With r²SCAN+rVV10 with HSE06 band edges, we obtain for Ti(0001)/NaF(110) an electron barrier height of 1.71 eV.
With r²SCAN with HSE06 band edges, we obtain for Ru2P on ZnSe(001) (remark: this method failed its lab check) an electron barrier height of 1.25 eV and a hole barrier height of 1.04 eV.
With r²SCAN+rVV10 with HSE06 band edges, we obtain for P63/mmc Er(10-11) on P-4m2 CdZnTe2(112) [zincblende (110)] (remark: this method failed a lab check: a barrier's change between two metals on one substrate; 4f levels left out) an electron barrier height of 0.419 eV and a hole barrier height of 1.11 eV.
With r²SCAN+rVV10 with HSE06 band edges, we obtain for a film of Mo3B2(100) [P4/mbm] on CaSnF6(01-12) [R-3] (remark: this method failed a lab check: a barrier's change between two metals on one substrate) an electron barrier height of 0.42 eV and a hole barrier height of 7.55 eV.
With HSE06, we obtain for substitutional La on the Ti site at the C49-TiSi2(010)/Si(001) interface (1.69×10¹⁴ per cm²) (remark: a lone dopant may differ; an idealized interface; the same calculation in r2SCAN failed its lab check) an electron injection barrier at the contact of 0.49 eV and a valence-band Schottky barrier of 0.66 eV.
With r²SCAN with HSE06 band edges, we obtain for Sc5Pb3 in contact with AlN(000-1) (remark: this method failed its lab check) an electron barrier height of 1.80 eV and a hole barrier height of 3.81 eV.
With r²SCAN with HSE06 band edges, we obtain for ScZn12 in contact with 6H-SiC(0001) (remark: this method failed its lab check) an electron barrier height of 1.34 eV and a hole barrier height of 1.57 eV.
Calculations on Ca(111)/tetragonal zirconia-type ZrO2(001) with r²SCAN+rVV10 with HSE06 band edges yield an electron barrier height of 0.64 eV.